DFT results

r2SCAN+U gives triclinic strontium titanium oxide SrTi11O20 [P-1] a 24 component of the elastic stiffness tensor in Voigt notation of 3.5 GPa, a 25 component of the elastic stiffness tensor in Voigt notation of -0.2 GPa, a 26 component of the elastic stiffness tensor in Voigt notation of 13.6 GPa, a 34 component of the elastic stiffness tensor in Voigt notation of 5.4 GPa, a 35 component of the elastic stiffness tensor in Voigt notation of -3.6 GPa and a 36 component of the elastic stiffness tensor in Voigt notation of 4.9 GPa.

DFT (r2SCAN) predicts that trigonal BaTaAsO6 [P312] has a 11 component of the elastic stiffness tensor in Voigt notation of 234 GPa, a 12 component of the elastic stiffness tensor in Voigt notation of 118 GPa, a 13 component of the elastic stiffness tensor in Voigt notation of 55.4 GPa, a 33 component of the elastic stiffness tensor in Voigt notation of 119 GPa, a 44 component of the elastic stiffness tensor in Voigt notation of 35.9 GPa and a 15 component of the elastic stiffness tensor in Voigt notation of 18.7 GPa.

r2SCAN+rVV10 predicts that SrRhSb [P21/c] has a 46 component of the elastic stiffness tensor in Voigt notation of 0.1 GPa.

DFT (r2SCAN) predicts that tetragonal hafnium niobium nitride HfNb2N [P4/nmm] has a 11 component of the elastic stiffness tensor in Voigt notation of 285 GPa, a 12 component of the elastic stiffness tensor in Voigt notation of 158 GPa, a 13 component of the elastic stiffness tensor in Voigt notation of 162 GPa, a 33 component of the elastic stiffness tensor in Voigt notation of 320 GPa, a 44 component of the elastic stiffness tensor in Voigt notation of 46.7 GPa and a 66 component of the elastic stiffness tensor in Voigt notation of 87.1 GPa.